First-principles data

Ge1 Ir1 Ti1 in P-62m / MACE-MPA-0 (machine-learned potential) / unit-cell volume 138.3 Å³ / number of atoms in the cell 9
Hf3 N4 V1 in Pm-3m / GGA-PBEsol (remark: doubtful) / unit-cell volume (8 atoms) 86.05 Å³
ordered Mg0.5Zn0.5O in C2/m / rigid-ion Morse (force field) / conventional cell volume 297.2 Å³ / number of atoms in the cell 32
Rb2K2Cd2SnSi in Amm2 / r²SCAN / volume of the conventional unit cell 600.5 Å³ / number of atoms in the cell 16
Sb2 Zn1 in Pna21 / r²SCAN / unit cell volume 373.9 Å³ / number of atoms in the cell 12 / volume per atom 31.16 Å³
Al2 Ca1 O6 Si1 in C2 / r²SCAN / unit cell volume (40 atoms) 421.2 Å³
ordered Cd0.5Mg0.5BrI in Pmm2 / MACE-MPA-0+D3(BJ) (machine-learned potential) / unit cell volume (6 atoms) 213.1 Å³
La1 S1 Se1 Tl1 in R3m / GGA-PBE / cell volume V (hexagonal axes, 12 atoms) 374.9 Å³
CaF2-type nickel disilicide / GGA-PBEsol / volume of the conventional unit cell 156.7 Å³ / number of atoms in the cell 12
Na4RaSb2 in R-3m / r2SCAN+rVV10 / unit cell volume (hexagonal axes) 674.7 Å³ / number of formula units Z 3
Ir3 Te1 in P4/nmm / r²SCAN / unit cell volume (8 atoms) 158.3 Å³
yttrium digermanate (Y2Ge2O7) in P43212 / GGA-PBEsol / unit-cell volume (Z = 4) 571.9 Å³